Simulation summary

MgCoWCl$_{7}$ [P2/c] was studied in r2SCAN+U+rVV10, where its volume of the unit cell (Z = 2) equals 526.8 Å³ and its volume per atom equals 26.34 Å³.

Mg$_{3}$PdCu [Cmcm] was studied in DFT (r2SCAN), where its unit cell volume (20 atoms) equals 336.6 Å³.

Hf$_{2}$Cu$_{2}$SnSiAs$_{2}$ [P-4m2] was studied in r2SCAN+SOC, where its cell volume V equals 135.6 Å³ and its number of formula units Z equals 1.

Within PET-MAD-S 1.6 (machine-learned potential), KAcSnPbSe$_{4}$ [I-4m2] is found to have a volume of the unit cell of 492.5 Å³, a number of formula units Z of 2 and a volume per atom of 30.78 Å³.

LaPd$_{2}$Al$_{2}$ [P4/nmm] was studied in DFT-PBEsol, where its unit cell volume equals 192.3 Å³, its number of formula units Z equals 2 and its volume per atom equals 19.23 Å³.

SrAgSn3 [I4mm] was studied in DFT-PBEsol, where its unit cell volume equals 273.7 Å³, its number of atoms in the cell equals 10 and its volume per atom equals 27.37 Å³.

Within MACE-MPA-0 (machine-learned potential), Co$_{4}$As$_{4}$Te$_{3}$Se [R3] is found to have a cell volume (hexagonal axes) of 645.6 Å³, a number of formula units Z of 3 and a volume per atom of 17.93 Å³.

Within EAM (force field), Ti$_{4}$WCo$_{3}$ [P4/mmm] is found to have a cell volume (Z = 1) of 119.5 Å³.

NaSnP [R3m] was studied in r2SCAN+rVV10, where its unit cell volume (hexagonal axes, 9 atoms) equals 228.0 Å³.

BaTaNbO$_{6}$ [Cm] was studied in PET-MAD-S 1.6+D3(BJ) (machine-learned potential), where its cell volume (18 atoms) equals 278.6 Å³.

Re$_{4}$CoOsIr$_{2}$ [Amm2] was studied in DFT (r2SCAN), where its unit-cell volume (16 atoms) equals 222.2 Å³.

Ge3SiO8 [C2] was studied in PET-OMat-S (machine-learned potential), where its unit cell volume equals 373.1 Å³ and its number of formula units Z equals 2.

Within HSEsol, Li$_{2}$In$_{2}$GeS$_{6}$ [Cc] is found to have a conventional cell volume (44 atoms) of 978.6 Å³ and a volume per atom of 22.24 Å³.

PtTe [R-3m] was studied in MACE-MPA-0 (machine-learned potential), where its unit-cell volume (hexagonal axes, 12 atoms) equals 289.1 Å³ and its volume per atom equals 24.09 Å³.

Within DFT (LDA), Al$_{4}$Te$_{2}$SeS [P3] is found to have a volume of the unit cell of 624.7 Å³, a number of atoms in the cell of 24 and a volume per atom of 26.03 Å³.

Within SevenNet-0+D3(BJ) (machine-learned potential), SiCO$_{4}$ [P6$_{3}$mc] is found to have a unit cell volume (12 atoms) of 163.3 Å³.

SrPd$_{2}$Ge$_{2}$ [I4/mmm] was studied in optB88-vdW, where its cell volume equals 206.2 Å³ and its number of formula units Z equals 2.

Within DFT (r2SCAN), Hf$_{2}$V$_{3}$Ir [R-3m] is found to have a cell volume (hexagonal axes, Z = 3) of 290.5 Å³.

CsCuAu$_{2}$S$_{2}$ [C2/m] was studied in r2SCAN+rVV10, where its unit-cell volume (24 atoms) equals 547.0 Å³.

Within DFT-PBEsol, SrScZn$_{4}$ [Pmmm] is found to have a volume of the conventional unit cell of 116.9 Å³ and a number of formula units Z of 1.

B20 chromium monosilicide was studied in r2SCAN+rVV10, where its cell volume V equals 97.92 Å³ and its number of formula units Z equals 4.

Within DFT (r2SCAN), ScPd2Tl [Fm-3m] is found to have a volume of the conventional unit cell of 285.8 Å³, a number of formula units Z of 4 and a volume per atom of 17.86 Å³.

Within DFT (LDA), Mg$_{3}$ZnO$_{4}$ [Pm-3m] is found to have a volume of the unit cell of 72.92 Å³ and a number of formula units Z of 1.

MgBe$_{2}$Zn$_{3}$Se$_{6}$ [P31m] was studied in DFT (LDA), where its volume of the unit cell (12 atoms) equals 243.2 Å³ and its volume per atom equals 20.27 Å³.